Simulation summary

crystal	symmetry	method	result
BiS$_2$	P2$_1$	HSE06+D3(BJ)	cell volume V (12 atoms) 270.3 Å³
Ca$_2$Pt$_2$Zn	Immm	PBEsol	cell volume V (10 atoms) 204.2 Å³; volume per atom 20.42 Å³
Cu$_2$Zn$_3$SiS$_6$	C2	HSE06	cell volume V (Z = 2) 453.4 Å³
GdIn$_{13}$Se$_{21}$	P1	r²SCAN+rVV10	cell volume V (Z = 1) 933.1 Å³
CoMg$_2$	P$\bar{3}$m1	PBE	cell volume V (Z = 1) 51.49 Å³
Ga$_4$Al$_2$P$_3$Sb$_3$	Pmm2	LDA	cell volume V 284.6 Å³; number of atoms in the cell 12; volume per atom 23.72 Å³
Bi2O3	P21/m	r²SCAN+rVV10	cell volume V 319.2 Å³; number of atoms in the cell 20
wurtzite CdSe	P6$_3$mc	LDA	cell volume V 111.0 Å³; number of formula units Z 2
FeCu$_3$	P4/mmm	r²SCAN	cell volume V 46.48 Å³; number of formula units Z 1; volume per atom 11.62 Å³
ScInN$_2$	P4/nmm	r²SCAN	cell volume V 96.14 Å³; number of formula units Z 2
Ru$_3$Co$_2$Si$_5$	R$\bar{3}$m	MACE-MPA-0 (machine-learned potential)	cell volume V (hexagonal axes, Z = 3) 358.5 Å³; volume per atom 11.95 Å³
BaMgAu2Zn2	P-3m1	PET-OMAD-S (machine-learned potential)	cell volume V 131.2 Å³; number of atoms in the cell 6; volume per atom 21.86 Å³